* Cu2HfO3 (C2): r²SCAN unit cell volume (144 atoms) 1727 Å³
* ScVNb2O8 (C222): r²SCAN unit cell volume (24 atoms) 304.7 Å³
* HfZrGe2O8 (Cm): PBEsol unit cell volume 307.8 Å³, number of formula units Z 2
* NaBiGeS3 (P2_1/m): r2SCAN+rVV10 unit cell volume (12 atoms) 302.8 Å³
* ScHfRhIr (F-43m): r²SCAN unit cell volume 271.5 Å³, number of atoms in the cell 16
* CaCd2ZnSe4 (R3m): SCAN+rVV10 unit cell volume (hexagonal axes, 24 atoms) 678.7 Å³
* pyrite-type ruthenia: MACE-MPA-0 (machine-learned potential) unit cell volume 120.3 Å³, number of formula units Z 4
* NbMo5 (P4/mmm): BLYP unit cell volume (Z = 1) 100.9 Å³, volume per atom 16.81 Å³
* Bi2Hf5Ti17O48 (P1): HSE06 unit cell volume 786.2 Å³, number of atoms in the cell 72
* Sc2O2IBr (C2/m): HSE06+D3(BJ) unit cell volume 489.5 Å³, number of atoms in the cell 24, volume per atom 20.40 Å³
* Ti3CoNi4Si4 (Pm): PBEsol unit cell volume (12 atoms) 147.7 Å³
* Cs2Au2Te5Se (C2): PBEsol unit cell volume 706.8 Å³, number of formula units Z 2, volume per atom 35.34 Å³
* MgZnSiO4 (Cmc21): OFR2 unit cell volume (28 atoms) 248.0 Å³
* CuZn6O7 (Imm2): MACE-MPA-0 (machine-learned potential) unit cell volume 346.8 Å³, number of atoms in the cell 28
* Rb4NiAs2 (R-3m): r2SCAN+rVV10 unit cell volume (hexagonal axes) 805.6 Å³, number of formula units Z 3
* TiCu2Ga (Fm-3m): r2SCAN+SOC unit cell volume 212.0 Å³, number of atoms in the cell 16
* TaNb3C2P2 (P3m1): mBEEF unit cell volume 106.7 Å³, number of formula units Z 1
* Ti3Si (P4_2/n): r²SCAN unit cell volume (Z = 8) 523.8 Å³
* Na26ScNb7O32 (P1): r²SCAN unit cell volume (66 atoms) 805.9 Å³, volume per atom 12.21 Å³
* LiCoO2 (lithium cobalt dioxide) (P6_3mc): PBEsol unit cell volume (Z = 2) 63.86 Å³
* Lu3Ni2PdPb3 (P-62m): HSE06 unit cell volume (Z = 1) 187.0 Å³, volume per atom 20.78 Å³
* TiV2O6 (Cm): r2SCAN+U unit cell volume (18 atoms) 196.7 Å³, volume per atom 10.93 Å³
* CoAlGe (Pnma): PET-OMat-S (machine-learned potential) unit cell volume 175.7 Å³, number of atoms in the cell 12
* KHSO4 (monopotassium sulfate) (P2_1): r²SCAN unit cell volume 193.5 Å³, number of formula units Z 2, volume per atom 13.82 Å³
* MnFe2Si (P4/mmm): r²SCAN (remark: doubtful) unit cell volume 47.07 Å³, number of formula units Z 1
* YCr2Ge2 (I4/mmm): PBE unit cell volume (Z = 2) 175.6 Å³, volume per atom 17.56 Å³
* PbSi11 (Cm): PBE unit cell volume (24 atoms) 522.9 Å³
* GaAl4N2As3 (I-4m2): PBEsol unit cell volume (20 atoms) 335.5 Å³
* alpha-cristobalite SiO2 (P41212): PBE unit cell volume 184.3 Å³, number of formula units Z 4
* Sn2PtSSe5 (Cm): PBE+D3(BJ) unit cell volume 427.9 Å³, number of atoms in the cell 18
* K4NiPdTe4 (C2/m): PBEsol unit cell volume (Z = 2) 619.0 Å³
* La3Ru2Ge3 (C2/m): PET-OMat-S (machine-learned potential) unit cell volume (Z = 2) 379.4 Å³